formula & space group & case & theory & remark & result \\
\hline
Cu₃ZnCo₄O₁₂ & Im3̄, #204 & - & r2SCAN+U & - & Vzz(O) -11.4 ×10²¹ V/m²; O-site field-gradient asymmetry parameter 0.11; absolute value of the nuclear quadrupole coupling constant of oxygen 7.07 MHz; highest O NQR frequency 2.12 MHz \\
Y₃ZnSi₃ & Imm2, #44 & - & DFT (r2SCAN) & - & n(Y 4d) per atom summed over filled states 2.2; occupied Y 4d band center relative to the Fermi level -2.05 eV; n(Zn 3d) per atom summed over filled states 9.9; occupied Zn 3d band center relative to the Fermi level -7.72 eV; n(Si 3p) per atom summed over filled states 3.2; occupied Si 3p band center relative to the Fermi level -3.01 eV \\
TiS₂ (0001) covered by CuCl (110) & - & - & r2SCAN+rVV10 with HSE06 band edges & - & valence band lineup (CuCl measured from TiS₂) -0.73 eV; conduction band lineup (CuCl measured from TiS₂) 1.02 eV \\
Sc₅ZrIn₄ & Pmmm, #47 & - & DFT (r2SCAN) & - & Zr atomic magnetic moment μ(Zr) 0.06 μB \\
InSiSe₃ & P3̄1m, #162 & - & r2SCAN + SOC & - & ni at 900 K 2.6e+16 cm^-3 \\
Sr₅SiSb₂ & Pnma, #62 & - & r2SCAN+rVV10 & - & average volume per atom 35.5 A^3/atom \\
CaCuSb & P4/nmm, #129 & - & a learned potential, on slabs that it relaxed and DFT didn't & - & area-weighted surface energy of the Wulff shape (MLIP-relaxed slabs, no DFT relaxation) 0.73 J m⁻²; surface area share of the dominant form in the equilibrium morphology (slabs relaxed by ML potential, not DFT) 57 %; Wulff shape flatness (MLIP-relaxed slabs, no DFT relaxation) 1.39; elongation of the Wulff construction from slabs optimized with a machine learning interatomic potential but not with DFT 1; ECS sphericity from MLFF-relaxed slabs without DFT relaxation 0.89 \\
Y₆BiSb₃Se₂ & C2/m, #12 & - & r2SCAN+rVV10 & - & Vzz(Bi) 5.96 ×10²¹ V/m²; Bi-site field-gradient asymmetry parameter 0.05; absolute value of the nuclear quadrupole coupling constant of bismuth 60.8 MHz; highest Bi NQR frequency 10.1 MHz; Vzz(Se) 2.20 ×10²¹ V/m²; Se-site field-gradient asymmetry parameter 0.84 \\
Zn₃BeSe₄ & P4̄3m, #215 & As replacing Se (AsSe) & r2SCAN, against HSE06's band edges & - & defect acceptor level above the valence band edge 0.93 eV; deepest defect level measured from the nearest band edge 0.93 eV \\
IrO₂ (100)/AlGa₃N₄ (010) [wurtzite (11-20)] & - & - & r2SCAN+rVV10 with HSE06 band edges & this method failed a lab check: a barrier's change between two metals on one substrate & Schottky barrier Φn 1.96 eV; Schottky barrier Φp 1.77 eV \\
AgScSe₂ & P3̄m1, #164 & Se self-interstitial (Seᵢ), at the allowed chemical potentials that minimize its formation energy & r2SCAN with HSE06 band edges & - & ΔEf(q = +2) with the Fermi energy at the VBM 2.61 eV; ΔEf(q = +1) with the Fermi energy at the VBM 2.15 eV; ΔEf(q = 0) with the Fermi energy at the VBM 2.26 eV; ΔEf(q = -1) with the Fermi energy at the VBM 4.05 eV; ΔEf(q = -2) with the Fermi energy at the VBM 4.64 eV \\
Hf₂VSSe₅ & P3m1, #156 & constrained to the Hf₂SnSSe₅ lattice & r2SCAN+rVV10 & - & ⟨dNN⟩ 2.616 Å; average distance from the V site to its 6 nearest neighbors 2.573 Å \\
UHf₂S₆ & C2/m, #12 & - & r2SCAN+rVV10 & - & area-normalized exfoliation energy 16.0 meV/Å^2; exfoliation energy 65 meV/atom; interlayer binding energy for an energetically more favourable stacking 17.0 meV/Å^2; monolayer density of states at the Fermi level 0.28 per eV per atom; monolayer band overlap 0.50 eV \\
Nb₅Ir₄Pd & P4/mmm, #123 & -2% uniaxial deformation along [001] & DFT (r2SCAN) & - & mean ε_trans 0.631 % \\
Au2Sb & C2/m & - & DFT (r2SCAN) & - & rigidity modulus 18.5 GPa; modulus of elasticity in tension 52.1 GPa; transverse contraction ratio 0.41; calculated density 13 g/cc; bulk modulus 93.4 GPa; universal elastic anisotropy (AU) 3.6 \\
TaPt₃Se₈ & C2/m, #12 & +0.8% uniaxial deformation along [001] & rMS-RPBEl & - & near-Fermi-level density of states (DOS, window half-width ≈ 0.4 eV) 0.276 states/eV per atom \\